Al3Ga2Zn2 (C2/m), (100) slab, slab thickness = 17.1 Å / r2SCAN+SOC / calculated band gap: 0.00 eV
AlSnY2 (Amm2) / r²SCAN / resistivity times mean free path along worst axis: 65.5 ×10⁻¹⁶ Ω m²
C3Zn2Zr5 (R-3m) / GGA-PBEsol (remark: without LO-TO splitting) / highest zone-center phonon frequency: 593 cm⁻¹
Co2Ni8Pt (C2/m) / r²SCAN / states at Fermi level with spin-orbit coupling: 0.99 per eV per atom / cohesive energy with spin-orbit coupling: 4.66 eV/atom
ErTaO4 (C2/c) / r²SCAN (remark: 4f levels left out) / energy above hull: 0.0 meV/atom / density: 9.54 g/cm³ / formation energy with spin-orbit coupling: -3.577 eV/atom
GeOSc2 (P63/mmc) / MS-PBEl / volume: 15.3 Å³ per atom
CaN4Sr (C2) / SevenNet-l3i5 (machine-learned potential) / volume: 14.6 Å³ per atom
AlNbV2 (P4/mmm) / r²SCAN / absorption of a small sphere in water (400 to 700 nm): 9.7 μm²/μm³ / absorption of a small sphere in water (700 to 1350 nm): 3.2 μm²/μm³
Al3Au4GaY2 (P-4m2) / r²SCAN / unscreened plasma energy of free electrons: 5.49 eV / least unscreened plasma energy over polarisations: 4.38 eV / lowest plasmon: 12.03 eV / plasmonic quality −ε1/ε2 at 633 nm: 0.32 / sunlight absorbed by an opaque piece: 37 % / daylight through a 10 nm film: 35 %
GaLa3Se7Zn (P63), nickel on the zinc site (Ni_Zn) / r2SCAN+rVV10 with HSE06 band edges / emission width at 300 K (hole capture at charge -2): 0.31 eV
BaxPb1−xTiO3 (x = 0.5)/AgNbO3 interface (substrate: AgNbO3(001)) / a dielectric-dependent hybrid with spin–orbit coupling (remark: this method failed a lab check: barrier for electrons) / electron barrier from the first layer into the second: -0.403 eV
Ni2Pd5 (I4/mmm) / r²SCAN / formation energy: 0.01 eV per atom
Ca2O6ScTa (Fm-3m), fixed Ca2ScBiO6 cell / GW (G₀W₀@r2SCAN) / calculated band gap: 5.11 eV
PPtSc (P-6m2) / r²SCAN / permittivity at 633 nm (ε1): 4.2 / permittivity at 633 nm (ε2): 12
BiGaO3 (Pcca) / r²SCAN / highest phonon frequency: 738 cm-1 / mean phonon frequency: 317 cm-1 / Debye temperature of the mean phonon frequency: 609 K / widest phonon gap: 45 cm-1 / zero point energy: 59.0 meV/atom / isochoric specific heat at 298 K: 0.304 J/(g K)
Ba3TeO6 (R-3) / HSE / calculated band gap: 5.20 eV